First-principles data

According to r2SCAN+U, LiFeAs2O7 (No. 5) has a cell volume V of 257.0 Å³ and a number of atoms in the cell of 22.
At the PBEsol level, In2Ga2P2SbAs (No. 8) shows a cell volume V of 407.4 Å³, a number of formula units Z of 2 and a volume per atom of 25.46 Å³.
According to r2SCAN+D3(BJ), LaLuO2Bi2S4 (No. 74) has a cell volume V (40 atoms) of 871.8 Å³.
At the LDA level, Zr2O (No. 164) shows a cell volume V of 46.13 Å³, a number of formula units Z of 1 and a volume per atom of 15.38 Å³.
At the SCAN level, cubic perovskite MgTiO3 shows a cell volume V of 55.30 Å³, a number of atoms in the cell of 5 and a volume per atom of 11.06 Å³.
According to r2SCAN, SmAuCd (No. 189) has a cell volume V (9 atoms) of 210.2 Å³ and a volume per atom of 23.35 Å³.
According to PBEsol+D3, BiInO3 (No. 62) has a cell volume V (Z = 4) of 275.7 Å³.
According to PBEsol, Nb6PtAu (No. 200) has a cell volume V (Z = 1) of 136.5 Å³.
According to r2SCAN, Mg2Zr2(TeO6)(BO3)2 (No. 146) has a cell volume V (hexagonal axes, 57 atoms) of 607.1 Å³.
According to r2SCAN, Ca4PCl5 (No. 12) has a cell volume V of 550.0 Å³ and a number of formula units Z of 2.
According to HSE06, rock-salt NaF has a cell volume V (8 atoms) of 100.1 Å³.
According to r2SCAN, SnGeO4 (No. 14) has a cell volume V of 127.6 Å³ and a number of atoms in the cell of 12.
At the r2SCAN+U level, Mn2FeReO6 (No. 146) shows a cell volume V (hexagonal axes, 30 atoms) of 333.6 Å³.
At the PBE level, Cr2HfCN2 (No. 139) (remark: not the ground state) shows a cell volume V of 123.8 Å³ and a number of atoms in the cell of 12.
According to LDA, In3SbTe6 (No. 160) has a cell volume V (hexagonal axes) of 894.3 Å³ and a number of formula units Z of 3.
According to PET-OMat-S (machine-learned potential), WAl (No. 67) has a cell volume V (8 atoms) of 127.3 Å³.
According to PW91, Cu4AgCl5 (Immm) (remark: doubtful: it relaxed to a cell whose proportions differ from the given one's by over 8%) has a cell volume V (Z = 2) of 354.3 Å³.
At the SevenNet-0 (machine-learned potential) level, Zr2NiP2 (No. 194) shows a cell volume V of 163.1 Å³ and a number of formula units Z of 2.
According to r2SCAN, Ta2ReIr5B (P4/nmm) has a cell volume V of 254.2 Å³ and a number of atoms in the cell of 18.
At the r2SCAN level, MoCo (Pm-3m) (remark: not the ground state; doubtful) shows a cell volume V (2 atoms) of 27.00 Å³ and a volume per atom of 13.50 Å³.
According to PBEsol, Co4IrNiAl2 (Cmmm) has a cell volume V (16 atoms) of 182.0 Å³ and a volume per atom of 11.37 Å³.
According to PBEsol, MoW2O9 (P-3m1) has a cell volume V (12 atoms) of 164.9 Å³ and a volume per atom of 13.74 Å³.
According to rVV10, ZrPtS4 (P2/m) has a cell volume V (6 atoms) of 126.7 Å³.
At the MS2 level, TiTaW2 (No. 123) shows a cell volume V of 64.05 Å³, a number of formula units Z of 1 and a volume per atom of 16.01 Å³.
According to r2SCAN+D3(BJ), Sc5SbS4Te5 (No. 156) has a cell volume V of 396.2 Å³ and a number of atoms in the cell of 15.
At the mBEEF level, Ti3PbB (Pm-3m) shows a cell volume V (5 atoms) of 81.02 Å³.
According to r2SCAN+rVV10, TaO2 (P-3m1) has a cell volume V (Z = 1) of 36.97 Å³.
According to PBE, rock-salt ZrN has a cell volume V (8 atoms) of 96.96 Å³.
At the r2SCAN level, Mn2BiSb (No. 59) shows a cell volume V of 183.6 Å³ and a number of atoms in the cell of 8.
At the HSE06 level, K2AuAs (No. 63) shows a cell volume V of 484.6 Å³ and a number of formula units Z of 4.
At the r2SCAN level, ZnS (P42/mnm) shows a cell volume V of 163.5 Å³, a number of atoms in the cell of 8 and a volume per atom of 20.43 Å³.
At the r2SCAN+rVV10 level, irarsite (IrAsS) (No. 198) shows a cell volume V of 194.5 Å³ and a number of formula units Z of 4.